r2SCAN predicts that RhGaAl2 [Cmcm] (remark: metallic, and in good metals electrons carry most of the heat) has a Pugh's ratio B/G of 2.18, a longitudinal speed of sound of 5.65 km/s, a transverse speed of sound of 3.01 km/s, an average sound velocity of 3.37 km/s, a Debye temperature of 405 K and an amorphous limit of the lattice thermal conductivity of 1.1 W/mK.